DFT results

Cu2ZnSnS4 in Pmn21 / hybrid DFT (HSE06) / cell volume (16 atoms): 323.5 Å³
Al5As2P3 in I-4m2 / GFN1-xTB (tight binding) / conventional cell volume: 429.2 Å³ / number of formula units Z: 2
InMg2 in P-62m / PET-MAD-S 1.6 (machine-learned potential) (remark: doubtful: it relaxed to a cell whose proportions differ from the given one's by over 8%) / volume of the unit cell: 200.8 Å³ / number of atoms in the cell: 9
B2 NiGa in Pm-3m / DFT (r2SCAN) / unit-cell volume (Z = 1): 23.82 Å³
CoGeTi in Pnma / hybrid DFT (HSE06) / volume of the conventional unit cell: 161.1 Å³ / number of formula units Z: 4
Ru3Ta2Y in P4/mmm / DFT (PBEsol) / conventional cell volume: 100.8 Å³ / number of atoms in the cell: 6
NbTaMo2 in Fm-3m / PET-OMAD-S (machine-learned potential) / unit cell volume: 260.9 Å³ / number of atoms in the cell: 16
ordered In0.5Ga0.5AlSe3 in R3 / PET-OMAD-S (machine-learned potential) / cell volume V (hexagonal axes): 652.6 Å³ / number of atoms in the cell: 30
FeO4P in Pbca / r²SCAN+U / cell volume V: 762.7 Å³ / number of formula units Z: 8 / volume per atom: 15.89 Å³
GeIrTa in F-43m / SCAN+rVV10 / unit cell volume: 207.8 Å³ / number of atoms in the cell: 12
B11 ZrAg in P4/nmm / MEAM (force field) / volume of the conventional unit cell (Z = 2): 79.85 Å³
Pb3ZrTi2O9 in Pmm2 / DFT (r2SCAN) / volume of the unit cell: 203.3 Å³ / number of formula units Z: 1